crystal & space group & functional & result \\
\hline
rhombohedral Sc₂GeTe & R3m, rhombohedral & DFT-r2SCAN & distance to the convex hull 95 meV/atom; E_coh 4.66 eV/atom; total density of states (TDOS) at EF 0.16 per eV per atom; γ_band 1.48 mJ/(mol K²); crystal density 5.10 g/cc; DFT+SOC formation energy -1.105 eV/atom \\
cubic Mo₃Zn₃N & Fd3̄m, cubic & DFT-r2SCAN & distance to the convex hull 0.0 meV/atom; E_coh 3.95 eV/atom; total density of states (TDOS) at EF 0.54 per eV per atom; γ_band 8.82 mJ/(mol K²); crystal density 9.28 g/cc \\